r2SCAN+U predicts that tetragonal KMnVO4 in I-4, no. 82 has a unit-cell volume (14 atoms) of 242.1 Å³ and a volume per atom of 17.29 Å³. r2SCAN gives tetragonal SrNb2Ir2 in I4/mmm, no. 139 a unit cell volume of 212.8 Å³ and a number of formula units Z of 2. r2SCAN+rVV10 gives NaBiMn2O6 in R3 a cell volume (hexagonal axes) of 348.9 Å³, a number of formula units Z of 3 and a volume per atom of 11.63 Å³. r2SCAN+SOC predicts that tetragonal LaAgGa6 in P4/mmm, no. 123 has a volume of the conventional unit cell of 158.0 Å³, a number of formula units Z of 1 and a volume per atom of 19.76 Å³. r2SCAN+rVV10 predicts that KTlS4 in P1 has a unit-cell volume of 154.4 Å³, a number of formula units Z of 1 and a volume per atom of 25.74 Å³. r2SCAN gives tetragonal Ti2FePtSb2 in I-42d, no. 122 a cell volume of 439.3 Å³ and a number of formula units Z of 4. r2SCAN+rVV10 predicts that 27R-SiC in R3m, no. 160 has a unit cell volume (hexagonal axes) of 556.2 Å³, a number of formula units Z of 27 and a volume per atom of 10.30 Å³. revPBE+D3 gives cubic YbCd6 in I23, no. 197 a conventional cell volume (168 atoms) of 3666 Å³ and a volume per atom of 21.82 Å³. r2SCAN+rVV10 predicts that Sn4S2Se5Te in P3m1 has a cell volume V of 314.6 Å³ and a number of formula units Z of 1. EAM (force field) gives Co3NiCu2 in Cm a volume of the conventional unit cell (12 atoms) of 135.7 Å³. PET-OMAD-S (machine-learned potential) predicts that Sc4Sb3As in Pm-3m has a cell volume of 186.9 Å³ and a number of formula units Z of 1. r2SCAN gives Mn3GaO6 in Ia-3 a cell volume V of 822.4 Å³ and a number of formula units Z of 8. r2SCAN+rVV10 predicts that monoclinic CsGaSe3 in P21/c, no. 14 has a volume of the conventional unit cell of 634.0 Å³ and a number of formula units Z of 4. HSE06 gives rocksalt YAs in Fm-3m, no. 225 a unit cell volume (8 atoms) of 196.2 Å³ and a volume per atom of 24.53 Å³. r2SCAN gives tetragonal TiW2Cd in P4/nmm, no. 129 a volume of the unit cell of 138.1 Å³ and a number of formula units Z of 2. r2SCAN predicts that triclinic Cs2SeSO5 in P1, no. 1 has a cell volume V (9 atoms) of 217.6 Å³. PET-OMat-S (machine-learned potential) predicts that cubic MoTe2 in Pa-3, no. 205 has a unit-cell volume of 305.7 Å³ and a number of formula units Z of 4. r2SCAN-L predicts that tetragonal Pt3Zn in I4/mmm, no. 139 has a unit cell volume of 122.1 Å³ and a number of atoms in the cell of 8. r2SCAN predicts that LiScMgPt in F-43m has a cell volume V of 273.1 Å³ and a number of formula units Z of 4. PET-MAD-S 1.6 (machine-learned potential) gives rhombohedral LaScP2 in R-3m, no. 166 a volume of the conventional unit cell (hexagonal axes, Z = 3) of 275.3 Å³. PET-OMAD-S (machine-learned potential) predicts that trigonal BaBeSbH in P3m1, no. 156 has a unit cell volume of 81.97 Å³ and a number of atoms in the cell of 4. r2SCAN gives monoclinic GaAl2P3 in Cc, no. 9 a cell volume V (24 atoms) of 489.8 Å³ and a volume per atom of 20.41 Å³. r2SCAN predicts that FeCoAl2 in P4/mmm has a cell volume (Z = 1) of 47.64 Å³ and a volume per atom of 11.91 Å³. PBE predicts that Ta5NbN3 in Cm has a conventional cell volume of 242.9 Å³ and a number of formula units Z of 2.